Computed values

We ran r2SCAN on SrTcTeO6 (P312) and found that its valence-band hole effective mass within the ab plane is 4.6 m_0.
When B<sub>2</sub>MgO<sub>6</sub>Po (#148) is calculated with r2SCAN, the valence-band hole effective mass within the ab plane is 1.9 m_0 and the m<sub>h</sub>* along c is 6.7 m_0.
We ran r2SCAN on Cr<sub>3</sub>Na<sub>4</sub>O<sub>14</sub>U (#2) and found that its hole effective mass along [10−1] is 4.1 m_0.
When ErCmS<sub>3</sub> (#63) is calculated with r2SCAN, the m<sub>h</sub>* along c is 0.36 m_0, the hole effective mass along the b axis is 1.5 m_0 and the m*<sub>h</sub>,a is 1.6 m_0.
When Cl<sub>2</sub>OU (#55) is calculated with r2SCAN+U, the m<sub>h</sub>* along c is 22 m_0.
We ran r2SCAN+rVV10 on BrHSeTi (#160) and found that its valence-band hole effective mass within the ab plane is 0.87 m_0 and its m<sub>h</sub>* along c is 1.3 m_0.
We ran r2SCAN+U on Ba<sub>2</sub>GaO<sub>6</sub>W (#166) and found that its valence-band hole effective mass within the ab plane is 6.9 m_0 and its m<sub>h</sub>* along c is 2.3 m_0.
We ran r2SCAN+rVV10 on C<sub>6</sub>H<sub>8</sub>O<sub>4</sub> (#2) and found that its effective hole mass along a direction tilted 17° from the c axis is 4.1 m_0, its hole eff. mass (10° from [110]) is 5.0 m_0 and its hole eff. mass (29° from [1−10]) is 7.0 m_0.
When Br<sub>6</sub>Na<sub>2</sub>Pu (#58) is calculated with r2SCAN+rVV10, the hole effective mass along the b axis is 1.8 m_0, the m*<sub>h</sub>,a is 9.9 m_0 and the m<sub>h</sub>* along c is 14 m_0.
When AlCr<sub>3</sub>Li<sub>4</sub>O<sub>8</sub> (#10) is calculated with r2SCAN+U, the m<sub>h</sub>* (2° from a) is 3.8 m_0, the m* of holes at 2° from the normal to (001) is 30 m_0 and the hole effective mass along the b axis is 32 m_0.
When Cu<sub>2</sub>O<sub>8</sub>Ti<sub>3</sub> (#12) is calculated with r2SCAN, the effective hole mass along a direction tilted 23° from the c axis is 3.1 m_0, the m<sub>h</sub> at 23° to the (100) plane normal is 8.5 m_0 and the hole effective mass along the b axis is 20 m_0.
We ran r2SCAN+rVV10 on KS<sub>6</sub>TaU (#149) and found that its valence-band hole effective mass within the ab plane is 1.0 m_0 and its m<sub>h</sub>* along c is 1.0 m_0.
When Ca<sub>3</sub>O<sub>8</sub>Ta<sub>2</sub> (#64) is calculated with r2SCAN, the hole effective mass along the b axis is 3.0 m_0, the m<sub>h</sub>* along c is 7.5 m_0 and the m*<sub>h</sub>,a is 8.2 m_0.
When CrNb2O6 (C2/c) is calculated with r2SCAN+U, the effective mass of holes along c* is 24 m_0.
When (C<sub>2</sub>H<sub>10</sub>N<sub>2</sub>)(C<sub>4</sub>H<sub>2</sub>O<sub>4</sub>) (#2) is calculated with r2SCAN+rVV10, the m<sub>h</sub> at 4° to the (100) plane normal is 6.1 m_0, the effective mass of holes at 2° to the b-axis is 9.3 m_0 and the effective hole mass along a direction tilted 4° from the c axis is 22 m_0.
We ran r2SCAN+rVV10 on As<sub>2</sub>InNaRb<sub>2</sub> (#72) and found that its m*<sub>h</sub>,a is 0.52 m_0, its m<sub>h</sub>* along c is 1.5 m_0 and its hole effective mass along the b axis is 8.1 m_0.